Calculated properties

crystal, symmetry, system, method, remark, result
Zn2MnS3, Cc, -, r²SCAN, -, distance to the next valence band of its spin 0.01 eV
monoclinic indium monoselenide, C2/m, "selenium vacancy defect, growth conditions giving the lowest defect formation energy", r2SCAN+rVV10 with HSE06 band edges, -, formation energy with Fermi level in mid gap 1.18 eV
ordered SnSe0.2S0.8, C2/m, holes, r2SCAN+SOC, "The undoped crystal's own electrons and holes change the coefficient by 10 μV/K or more up to 10¹⁹ per cm³ at 300 K, up to 10²⁰ at 600 K and up to 10²⁰ at 900 K, and the second set's often at heavier doping and lower temperature too. Those values, of which some even have their sign reversed, hang on the gap, and on giving electrons and holes the same relaxation time. r2SCAN usually makes a gap too narrow. HSE06 gives these bands a gap of 0.13 eV", Seebeck coefficient at 900 K (doping 1e+18 per cm³) -16 μV/K; Seebeck coefficient at 900 K (doping 1e+19 per cm³) 4 μV/K; Seebeck coefficient at 900 K (doping 1e+20 per cm³) 128 μV/K; Seebeck coefficient at 900 K (doping 1e+21 per cm³) 89 μV/K
Ti3Fe5RuSiGe2, Cm, -, GGA-PBEsol, -, shear modulus (Hill average) 138.9 GPa; Young's modulus (Hill average) 349.7 GPa; highest zone-centre vibration of the computed cell 380.2 cm⁻¹; energy of mixing from Ti3Fe5RuSi3 and Ti3Fe5RuGe3 in the Imm2 structure 1.576 meV/atom; Poisson's ratio (Hill average) 0.258; longitudinal speed of sound in a polycrystal 7.236 km/s
Au2AgZn, P4/mmm, external pressure of 9 GPa, HSE06, -, volume 15.7 Å³/atom
nickel phosphorus trisulfide (NiPS3), R-3, "pair of P_S and S_P antisite defects, charge: 0", r2SCAN+rVV10, -, energy to exchange two nearby atoms 3.25 eV
Cs2AgP2O7, Cc, -, r2SCAN shifted to the HSE06 gap, -, calculated onset above band gap 0.00 eV; onset of direct absorption at 10 per μm 2.23 eV; direct absorption at 589 nm 0.00 per μm; efficiency of an ideal solar cell 0.5 μm thick by direct absorption 14.6 %
TiIr3(111) [Pm-3m]/PbSb2O6(11-20) [P-31m] contact, -, -, r2SCAN+rVV10 with HSE06 band edges, this method failed a lab check: a barrier's change between two metals on one substrate, electron barrier 0.90 eV; hole barrier 2.32 eV